DFT results

## Sc₂Mn₂Ga₂C (C2/m), -1.6% biaxial strain in the (001) plane
r²SCAN results
volume: 14.1 Å³ per atom